First-principles data

crystal & symmetry & case & theory & remark & γ_surf [J/m²] \\
\hline
rock-salt ThC (110) & Fm-3m, no. 225 & ThC-terminated, with ThC beneath & DFT-r2SCAN & - & 1.69 \\
ZrPd2Pt5 (114) & I4/mmm, no. 139 & ZrPd2Pt5-terminated, with ZrPd2Pt5 beneath & DFT-r2SCAN & - & 1.73 \\
ReSi (221) & P2_13, no. 198 & - & DFT-r2SCAN & - & 2.58 \\
YbCuGa3 (10-2) & C2/m, no. 12 & YbCuGa3-terminated, with YbCuGa3 beneath & DFT-r2SCAN & - & 1.13 \\
YMn2Ga4 (101) & I4/mmm, no. 139 & d_slab = 4.0 Å & r2SCAN+rVV10 & - & 1.23 \\
Sr2CoSb2 & I-42d & (101) surface & r2SCAN+rVV10 & may be polar & 0.76 \\
MgSnAsP (001) & I2_12_12_1, no. 24 & - & r2SCAN+rVV10 & - & 0.88 \\
Sn3Se4 (01-18) & R-3m, no. 166 & terminated by a half-occupied layer of SnSe2, with Se beneath & r2SCAN+rVV10 & - & 0.39 \\